DFT results

La₄C₂S (space group R3̄m, No. 166) | r2SCAN+rVV10 | crystal density 5.64 g/cm³
amorphous Ge20Ag6Te74 | r2SCAN+rVV10 (remark: a learned potential made the glass) | mass per unit volume 5.825 g/cm³ | Young's modulus of elasticity 23.369 GPa | mean number of nearest neighbours 2.867 | average bond length 2.782 Å | formation energy 0.075 eV/atom
Be₈EuAs₂P₄ (space group Immm, No. 71) | r2SCAN+rVV10 | crystal density 3.78 g/cm³ | ΔE vs. competing phases 22 meV/atom | energy of cohesion 4.04 eV/atom
melt-quenched amorphous Al₁₄Ni₆₀Zr₂₆ | r2SCAN (remark: a learned potential made the glass) | mass per unit volume 7.423 g/cm³ | formation energy -0.399 eV/atom
Sr₂AgGa₃Ge₄ (strontium silver gallium germanide) (space group P4̄m2, No. 115) | r2SCAN | crystal density 5.99 g/cm³
Ti2NbGe6 (space group C222) | r2SCAN | crystal density 7.249 g/cm³ | average nearest-neighbour interatomic distance 2.662 Å | a 4.938 Å | lattice parameter b 8.538 Å | lattice parameter c 6.784 Å | mean distance between the niobium site and the 10 closest atoms 2.787 Å
In₃SrBa₂Si₃H₃ (space group R3, No. 146) | HSE06 | crystal density 4.847 g/cm³ | average nearest-neighbour interatomic distance 2.292 Å | a 7.719 Å | lattice parameter c 15.82 Å | mean distance between the silicon site and the 3 closest atoms 2.637 Å
ordered Sr₀.₅Ca₀.₅O₂ (space group P4/mmm, No. 123) | r2SCAN | crystal density 4.08 g/cm³ | energy of cohesion 4.57 eV/atom
TaMo₇ intermetallic (space group Im3̄m, No. 229) | r2SCAN | crystal density 11.12 g/cm³ | ΔE vs. competing phases 7 meV/atom | energy of cohesion 5.99 eV/atom | DOS at E_F 0.50 per eV per atom
Mg₂SiS₂O₆F₈ (space group C2/m, No. 12) | r2SCAN+rVV10 | crystal density 2.79 g/cm³ | ΔE vs. competing phases 87 meV/atom | energy of cohesion 4.63 eV/atom
Lu₄TaC₄ (lutetium tantalum carbide) (space group C2/m, No. 12) | r2SCAN | crystal density 11.27 g/cm³ | ΔE vs. competing phases 47 meV/atom | energy of cohesion 6.76 eV/atom | DOS at E_F 0.29 per eV per atom
AlRhO₃ (aluminum rhodium oxide) (space group R3̄, No. 148) | r2SCAN | crystal density 6.14 g/cm³ | energy of cohesion 5.53 eV/atom